RhBe4Ga [F-43m] by r2SCAN => volume of the unit cell (Z = 4) 228.0 Å³
tetragonal Nb₅Cu₂ [I4/mmm, no. 139] by r2SCAN => unit cell volume (14 atoms) 228.9 Å³, volume per atom 16.35 Å³